DFT results

PtIr3GeSi3 [No. 6] by MACE-MPA-0 (machine-learned potential) → volume of the unit cell (Z = 1) 120.3 Å³
CsCl-type YAl by r²SCAN+rVV10 → volume of the unit cell (2 atoms) 46.39 Å³, volume per atom 23.20 Å³
dolomite-type BaB2SnO6 by vdW-DF2 → volume of the unit cell (hexagonal axes, Z = 3) 412.4 Å³, volume per atom 13.75 Å³
Ag (metallic silver) by MACE-MPA-0 (machine-learned potential) → volume of the unit cell (4 atoms) 72.07 Å³
Ca2AgGa2 [No. 12] by r²SCAN → volume of the unit cell (20 atoms) 473.6 Å³
LaIr3Zn2 [P6/mmm] by HSEsol → volume of the unit cell (Z = 1) 101.9 Å³, volume per atom 16.99 Å³
AgSc15O16(SeO3)8 [P1] by r²SCAN → volume of the unit cell 862.7 Å³, number of atoms in the cell 64
Na2CoNiO4 [No. 7] by PBE+U → volume of the unit cell (Z = 2) 221.9 Å³
Zr2Pd4ZnAl [No. 164] by r²SCAN → volume of the unit cell 136.1 Å³, number of atoms in the cell 8
AgCuBi2S2Te2 [No. 5] by HSE → volume of the unit cell 482.1 Å³, number of atoms in the cell 16, volume per atom 30.13 Å³
alpha-strontium monoaluminate by HSE → volume of the unit cell 385.3 Å³, number of atoms in the cell 28, volume per atom 13.76 Å³
MnFe2CuGe2 [No. 156] by GGA-PBEsol → volume of the unit cell 72.03 Å³, number of atoms in the cell 6
Sc4Zr2Ti3Al19 [No. 47] by r²SCAN → volume of the unit cell 479.4 Å³, number of formula units Z 1
PdSeS [No. 19] by r²SCAN+rVV10 → volume of the unit cell 246.4 Å³, number of formula units Z 4
Li2Na2HfTe4 [No. 21] by r²SCAN → volume of the unit cell 960.0 Å³, number of atoms in the cell 18
NiAl5 [Cmmm] by EAM (force field) → volume of the unit cell 175.1 Å³, number of formula units Z 2, volume per atom 14.59 Å³
Cu4ScInAl2Se8 [No. 38] by r²SCAN → volume of the unit cell (32 atoms) 734.1 Å³, volume per atom 22.94 Å³
NpCoB4 [P6/mmm] by r²SCAN → volume of the unit cell (6 atoms) 55.08 Å³, volume per atom 9.180 Å³
Pd3FeCu2 [No. 123] by LDA → volume of the unit cell (Z = 1) 76.52 Å³, volume per atom 12.75 Å³
V4Au2CN [No. 164] by r²SCAN+SOC → volume of the unit cell (8 atoms) 97.74 Å³, volume per atom 12.22 Å³
Ti2ZnN [P63/mmc] by r²SCAN → volume of the unit cell 104.0 Å³, number of atoms in the cell 8, volume per atom 13.00 Å³
V5Si2O13 [No. 1] by r²SCAN+U → volume of the unit cell (Z = 1) 210.4 Å³, volume per atom 10.52 Å³
Eu2HgAl [Fm-3m] by GGA-PBE → volume of the unit cell 454.2 Å³, number of atoms in the cell 16
RuRh2Al8 [No. 71] by r²SCAN → volume of the unit cell (Z = 2) 323.8 Å³
BaMg2In2N4 [No. 156] by r²SCAN → volume of the unit cell (9 atoms) 139.8 Å³
BaIn2Al2 [No. 139] by r²SCAN → volume of the unit cell 266.5 Å³, number of atoms in the cell 10, volume per atom 26.65 Å³
NaCrTe2 [No. 164] by r²SCAN → volume of the unit cell 105.5 Å³, number of formula units Z 1
LaMg3Zn2 [No. 12] by r²SCAN → volume of the unit cell (24 atoms) 550.3 Å³
SrAs2S4 [No. 1] by optB88-vdW → volume of the unit cell 183.6 Å³, number of atoms in the cell 7
KWO3 [P63/mmc] by r²SCAN → volume of the unit cell 389.1 Å³, number of atoms in the cell 30
bcc caesium by LDA → volume of the unit cell 151.5 Å³, number of atoms in the cell 2
Cs5KI6 [No. 12] by r²SCAN+rVV10 → volume of the unit cell (24 atoms) 1299 Å³, volume per atom 54.14 Å³